Simulation summary

Calculations on HfCu [No. 221] with PET-MAD-S 1.6 (machine-learned potential) yield a conventional cell volume (Z = 1) of 33.38 Å³.
With LDA, we obtain for Rb2Ge2Cl3Br3 [No. 115] a conventional cell volume of 287.6 Å³ and a number of formula units Z of 1.
With r2SCAN, we obtain for Sr2Cu2ScAlN2 [No. 74] a conventional cell volume of 593.6 Å³ and a number of formula units Z of 4.
Calculations on Rh2PtAl3 [No. 123] with r2SCAN yield a conventional cell volume of 81.69 Å³, a number of formula units Z of 1 and a volume per atom of 13.61 Å³.
Calculations on La5AuSn2 [Pbam] with CHGNet 0.3.0 (machine-learned potential) yield a conventional cell volume of 537.9 Å³ and a number of atoms in the cell of 16.
Calculations on L10 TiGa with MACE-MPA-0 (machine-learned potential) yield a conventional cell volume of 31.42 Å³, a number of atoms in the cell of 2 and a volume per atom of 15.71 Å³.
With r2SCAN, we obtain for MnCoRhSi [F-43m] a conventional cell volume (16 atoms) of 194.7 Å³.
Calculations on TiW5Al2 [No. 115] with EAM (force field) yield a conventional cell volume of 135.9 Å³ and a number of atoms in the cell of 8.